compound & symmetry & system & theory & total spin moment per cell [μB] & maximum local spin moment [μB] \\
\hline
Ni₃AuC & Pm3̄m & C-site N (N_C), 1 in every 7 substituted & HSE12 & 17.94 & 0.891 \\
CuFeCl3Br & P1 & Ni substituting for Fe, 1 in 4 & PBEsol+U & 1.999 & 4.088 \\
K2MgC2O6 & R-3m & B substituting for C, 1 in 8 & r2SCAN & 1 & 0.209 \\
HfSnO₄ & I4̄m2 & Hf-site Sc (Sc_Hf), 1 in every 5 substituted & GAM & 1 & 0.093 \\
Li₂O & P4₂/mnm & O-site N (N_O), 1 in every 8 substituted & WC & 1 & 0.754 \\
AgTlRhF₆ & P312 & neutral Tl self-interstitial (Tlᵢ), supercell of 27 atoms & HSE12 & 2 & 0.425 \\
TeSO₄ & Cc & O-site Cl (Cl_O) (site 2 of 4), 1 in every 16 substituted & r2SCAN & 1 & 0.184 \\